Task: estimate the r2SCAN + spin-orbit coupling result for negative charge carriers (e⁻) in monoclinic CaSb2O4 (C2/m).
Answer: thermoelectric power at 600 K and a carrier density of 1e+18 cm⁻³ -686 μV/K, thermoelectric power at 600 K and a carrier density of 1e+19 cm⁻³ -488 μV/K, thermoelectric power at 600 K and a carrier density of 1e+20 cm⁻³ -294 μV/K and thermoelectric power at 600 K and a carrier density of 1e+21 cm⁻³ -133 μV/K

Q: What does r2SCAN + spin-orbit coupling give for electrons in Sr2Ta2O7 (Fd-3m)?
A: The thermoelectric power at 600 K and a carrier density of 1e+18 cm⁻³ is -677 μV/K, the thermoelectric power at 600 K and a carrier density of 1e+19 cm⁻³ is -480 μV/K, the thermoelectric power at 600 K and a carrier density of 1e+20 cm⁻³ is -288 μV/K and the thermoelectric power at 600 K and a carrier density of 1e+21 cm⁻³ is -124 μV/K.

Q: What does r2SCAN + spin-orbit coupling give for free holes in orthorhombic WSnO4 (remark: The undoped crystal's own electrons and holes change the coefficient by 10 μV/K or more up to 10¹⁸ per cm³ at 900 K, and the second set's often at heavier doping and lower temperature too. Those values hang on the gap, and on giving electrons and holes the same relaxation time. r2SCAN usually makes a gap too narrow. HSE06 gives these bands a gap of 2.05 eV)?
A: The thermoelectric power at 600 K and a carrier density of 1e+18 cm⁻³ is 778 μV/K, the thermoelectric power at 600 K and a carrier density of 1e+19 cm⁻³ is 580 μV/K, the thermoelectric power at 600 K and a carrier density of 1e+20 cm⁻³ is 382 μV/K and the thermoelectric power at 600 K and a carrier density of 1e+21 cm⁻³ is 186 μV/K.

Task: estimate the r2SCAN + spin-orbit coupling result for negative charge carriers (e⁻) in orthorhombic Lu3BC3 (Cmcm) (remark: The undoped crystal's own electrons and holes change the coefficient by 10 μV/K or more up to 10²¹ per cm³ at 300 K, up to 10²¹ at 600 K and up to 10²¹ at 900 K, and the second set's often at heavier doping and lower temperature too. Those values hang on the overlap, and on giving electrons and holes the same relaxation time. r2SCAN can close a real gap).
Answer: thermoelectric power at 600 K and a carrier density of 1e+18 cm⁻³ -6 μV/K and thermoelectric power at 600 K and a carrier density of 1e+20 cm⁻³ -7 μV/K